First-principles data

Calculations on BaWF8 (space group P4/nmm) with PET-MAD, harmonic, at constant volume, on a structure that the potential relaxed and DFT didn't yield a harmonic heat capacity at 298 K by a learned potential of 202 J/(mol K).
With a learned potential, harmonic, at constant volume, without any electrons' part, on a structure that the potential relaxed and DFT didn't, we obtain for Ta5Si3N (space group P63/mcm) a harmonic heat capacity at 298 K by a learned potential of 193.5 J/(mol K).
With a learned potential, harmonic, at constant volume, without any electrons' part, on a structure that the potential relaxed and DFT didn't, we obtain for CsSc$_{10}$Hf$_4$Te$_{24}$ (space group C2/m) (element: Cs) a harmonic heat capacity at 298 K by a learned potential of 940 J/(mol K).
With a learned potential, harmonic, at constant volume, without any electrons' part, on a structure that the potential relaxed and DFT didn't, we obtain for Sr2SiTe2Se2 (space group P21/m) a harmonic heat capacity at 298 K by a learned potential of 164.5 J/(mol K).
Calculations on Cu$_3$GaO$_6$ (space group C2/m) with PET-MAD, harmonic, at constant volume, on a structure that the potential relaxed and DFT didn't yield a harmonic heat capacity at 298 K by a learned potential of 185 J/(mol K).
With PET-MAD, harmonic, at constant volume, on a structure that the potential relaxed and DFT didn't, we obtain for Ga$_2$Sn$_2$O$_5$ (space group Pbcn) a harmonic heat capacity at 298 K by a learned potential of 178.2 J/(mol K).
Calculations on HfSn3 (space group Cmmm) with PET-MAD, harmonic, at constant volume, on a structure that the potential relaxed and DFT didn't yield a harmonic heat capacity at 298 K by a learned potential of 97.2 J/(mol K).
With PET-MAD, harmonic, at constant volume, on a structure that the potential relaxed and DFT didn't, we obtain for CrHfO$_5$ (space group P4$_1$2$_1$2) a harmonic heat capacity at 298 K by a learned potential of 125.3 J/(mol K).